First-principles data

We ran r²SCAN+rVV10 on Pd2RuTe6 (palladium ruthenium telluride) (Pnnm) and found that its Pd-4d N(EF) per eV per Pd atom is 0.24, its Ru-4d N(EF) per eV per Ru atom is 0.56, its Te-5s N(EF) per eV per Te atom is 0.028 and its Te-5p N(EF) per eV per Te atom is 0.32.